Calculated properties

1. ScCuGa [Pnma]: r2SCAN density of electronic states at εF 0.42 per eV per atom
2. CdBe4S2Se3 [Imm2]: TASK calculated direct gap Eg,dir 3.485 eV
3. Ga2AsP(001) contacted by AuGa2: r2SCAN interfacial energy 0.73 J m⁻²
4. LaNiP [P-6m2]: HSE06 calculated bandgap energy 0.00 eV